* AgAl (space group Pmmn): PBEsol cell volume 64.44 Å³, number of atoms in the cell 4
* ordered Hf₀.₅Ti₁.₅Rh (space group P4mm): r²SCAN volume of the conventional unit cell (6 atoms) 96.36 Å³, volume per atom 16.06 Å³
* Fe₂Co₃Pd₃ (space group P4mm): PET-OMat-S (machine-learned potential) cell volume V (8 atoms) 103.2 Å³
* ordered Hf₀.₅Zr₀.₅Si₀.₅Ge₀.₅O₄ (space group I4̄): PET-OMAD-S (machine-learned potential) unit-cell volume (24 atoms) 240.2 Å³
* KCr₂OF₅ (space group P4/mmm): PBE+U unit cell volume 243.7 Å³, number of atoms in the cell 18, volume per atom 13.54 Å³
* Ta₂NbMoC₃ (space group R3m): HSE06 volume of the unit cell (hexagonal axes) 250.0 Å³, number of atoms in the cell 21
* BiSbS₃ (space group R3m): PBE+D3(BJ) cell volume (hexagonal axes, Z = 3) 367.1 Å³
* CsGaPo₂ (space group I4/mcm): HSE06 unit cell volume 653.6 Å³, number of formula units Z 4
* Mn6In3GaAl2 (space group Cm): MACE-MPA-0 (machine-learned potential) (remark: doubtful: it relaxed to a cell whose proportions differ from the given one's by over 8%) unit cell volume 371.9 Å³, number of atoms in the cell 24
* MgHf₃N (space group Pm3̄m): LDA cell volume V 84.08 Å³, number of formula units Z 1
* CsPd2Sb (space group P63/mmc): r2SCAN+rVV10 cell volume V (8 atoms) 231.3 Å³, volume per atom 28.91 Å³
* AuAl (space group P4/nmm): PBEsol cell volume V (Z = 2) 66.01 Å³